Computed values

## C10H22O4SeSn2 (#2)
r2SCAN+rVV10 results
hole DOS effective mass: 17 m₀
300 K effective density of valence-band states NV: 1.7e+21 cm⁻³
VB1–VB2 splitting: 0.00 eV

## C5H3CuIN3S (#14)
r2SCAN+rVV10 results
hole DOS effective mass: 5.8 m₀
300 K effective density of valence-band states NV: 3.5e+20 cm⁻³
VB1–VB2 splitting: 0.00 eV

## SrInBF6 (#1)
r2SCAN+rVV10 results
hole DOS effective mass: 11 m₀
300 K effective density of valence-band states NV: 8.9e+20 cm⁻³
VB1–VB2 splitting: 2.72 eV